| formula | symmetry | method | S_vib at 50 K [J/(mol K)] | S_vib at 100 K [J/(mol K)] | S_vib at 200 K [J/(mol K)] | S_vib at 298 K [J/(mol K)] | S_vib at 600 K [J/(mol K)] | S_vib at 1000 K [J/(mol K)] |
|---|---|---|---|---|---|---|---|---|
| LiNbO3-type ZnSnO3 | R3c | DFT-r2SCAN | 5.5 | 24.0 | 64.5 | 99.5 | 175.0 | 236.0 |
| Tb₃Mn₂C₆ | P6₃/m, #176 | DFT-r2SCAN | 19 | 65 | 155 | 229 | 387 | 518 |
| ureyite (NaCrSi₂O₆) | - | r²SCAN+U | 4 | 25 | 85 | 142 | 277 | 393 |
| PbSb2O6-type SrSb2O6 | P-31m | DFT-r2SCAN | 13.5 | 45.9 | 113.4 | 172.8 | 305.1 | 414.0 |
| AuIn₃O₆ | P1̄, #2 | DFT-r2SCAN | 16 | 57 | 142 | 214 | 366 | 489 |
| Sr2FeAl3O8 | P21 | r²SCAN+U | 20 | 71 | 178 | 267 | 468 | 636 |
| BaCrSn₂F₈ | P1̄, #2 | r²SCAN+U+rVV10 | 44 | 125 | 264 | 366 | 563 | 713 |
| NaAgF₄ | I4/mcm, #140 | DFT-r2SCAN | 15.0 | 49.8 | 113.4 | 161.4 | 257.4 | 331.8 |